DFT results

AuPtSc2 (space group P4/mmm, no. 123) | r²SCAN | magnetic moment per atom 0.0 μB/atom